DFT results

According to r²SCAN+D4, GeSb₄Te₄ (P3̄m1) has an avg. imaginary dielectric constant from band-to-band transitions (800–2500 nm) of 42.5.
At the r²SCAN+rVV10 level, SnBi₈Se (Imm2) shows an avg. imaginary dielectric constant from band-to-band transitions (800–2500 nm) of 72.3, a volume-normalized absorption cross-section of a small spherical particle in water, averaged over λ = 700–1350 nm of 1.7 μm² per μm³ and a volume-normalized absorption cross-section of a small spherical particle in water, averaged over λ = 400–700 nm of 8.7 μm² per μm³.